Simulation summary

* cubic LaMg₂(110)/orthorhombic NiGe(101) interface: r²SCAN+rVV10 work of separation 2.54 J/m², shortest distance across 2.48 Å, contact potential -1.30 eV
* SrGe3Se4 [Pm]: r²SCAN+rVV10 and r²SCAN elastic constant (C44) 26.8 GPa, elastic constant (C55) 16.8 GPa, elastic constant (C66) 41.5 GPa, elastic constant (C15) -4.4 GPa, elastic constant (C25) 4.1 GPa, elastic constant (C35) 1.2 GPa
* orthorhombic copper germanium selenide: HSE06 density of states within about 0.4 eV of the Fermi level 0.057 states/eV per atom
* Ba₂Ni₂Sn₂N (barium nickel tin nitride) [C2/m]: r²SCAN unscreened plasma energy of free electrons 3.10 eV, least unscreened plasma energy over polarisations 1.78 eV, lowest plasmon 11.28 eV, sunlight absorbed by an opaque piece 50 %, daylight through a 10 nm film 43 %, width of hyperbolic range 0.10 eV
* Y2MnBBi [C2]: r²SCAN+rVV10 calculated band gap 0.00 eV
* α-cristobalite germanium(IV) oxide: GGA-PBEsol (remark: doubtful: two programs disagree under PBEsol) Poisson's ratio (Hill average) 0.051 [experiment: GeO2 (amorphous): Poisson's ratio 0.192]
* Mg₂SnVO₆ (magnesium tin vanadium oxide) [P1]: r²SCAN+U and HSE06 (remark: signs depend on the cell's orientation) piezoelectric strain coefficient (d11) 1.9 pC/N, piezoelectric strain coefficient (d12) 0.9 pC/N, piezoelectric strain coefficient (d13) 0.7 pC/N, piezoelectric strain coefficient (d14) -4.3 pC/N, piezoelectric strain coefficient (d15) 10.8 pC/N, piezoelectric strain coefficient (d16) -7.6 pC/N
* Pt₂NiIn intermetallic [P4/mmm]: r²SCAN interband ε2 (0.5 eV) 29, interband ε2 (0.75 eV) 58, interband ε2 (1 eV) 52, interband ε2 (1.25 eV) 33, interband ε2 (1.5 eV) 37, interband ε2 (2 eV) 26
* Sr₂GdO₄ (strontium gadolinium oxide) [Pbam], (010) surface, terminated by O over Sr: r²SCAN surface energy 1.02 J/m²
* RbBiO₂ (rubidium bismuth oxide) [C2/c]: r²SCAN static permittivity 11.6
* C₄H₁₂Cl₂PtS₂ [P2₁/c], at 0.5 GPa: HSE06+D3 calculated band gap 4.04 eV
* In₄CdP₄Se [R3m], point defect Se_P, site 3a at 0 0 0.05: r²SCAN+rVV10 with HSE06 band edges (remark: further charges may be stable) transition level below conduction band (+1/0) 0.01 eV
* MnSi in contact with InGaP₂(110): r²SCAN with HSE06 band edges (remark: this method failed a lab check: a barrier's change between two contacts on one III–V crystal; this method failed a lab check: a barrier's change between two nitrides or other such compounds on Si or Ge) electron barrier 0.75 eV, hole barrier 0.98 eV
* RbGeVSe₃ [P2₁/m]: r²SCAN+rVV10 shifted to the HSE06 gap refractive index at long wavelengths 3.58, electronic permittivity 12.8, refractive index at 589 nm 2.83, birefringence at long wavelengths 1.424, birefringence at 589 nm 0.192, onset of direct absorption at 1 per μm 0.27 eV
* CuK₂P₂O₇ [P4̄2₁m]: r²SCAN and HSE06 largest longitudinal e 0.02 C/m², largest longitudinal d 0.7 pC/N, largest shear d 2.5 pC/N, size of hydrostatic d 0.0 pC/N, largest longitudinal g 14.8 mV m/N, largest thickness coupling k2 0.0 %
* Ta₂Mn intermetallic [I4/mmm], (001) surface, 4.8 Å film: HSE06 work function 3.89 eV
* SrPdH₆ (strontium palladium hydride) [R3̄m]: GGA-PBEsol (remark: without LO-TO splitting) top optical phonon 1973 cm⁻¹
* Ti₃Mn₂C (titanium manganese carbide) [R32]: r²SCAN density 5.31 g/cm³, cohesive energy 4.98 eV/atom, states at Fermi level 0.74 per eV per atom
* SrAu₈Zn₄ intermetallic [I4/mmm]: r²SCAN permittivity at 633 nm (ε1) -20, permittivity at 633 nm (ε2) 15
* Bi14Mo5O36 [C2]: r²SCAN powder d 1.21 pm/V, largest d with pump and harmonic polarised alike 2.14 pm/V, Miller ratio 0.015 pm/V
* WFeNi₂ intermetallic [I4/mmm]: r²SCAN mean Bader basin volume (W) 14.2 Å³, mean Bader basin volume (Fe) 10.6 Å³, mean Bader basin volume (Ni) 11.5 Å³
* MgMo₂S₄ (magnesium molybdenum sulfide) [Fd3̄m]: r²SCAN energy of formation -0.72 eV per atom
* MgRh₆Al₅ intermetallic [Immm]: r²SCAN electrons per atom (filled shells, Rh 4d) 8.5, band centre from the Fermi level (filled shells, Rh 4d) -3.14 eV, electrons per atom (filled shells, Al 3p) 2.1, band centre from the Fermi level (filled shells, Al 3p) -4.36 eV
* Ba₆PtAu₂Zn intermetallic [R3]: r²SCAN volume 43.9 Å³ per atom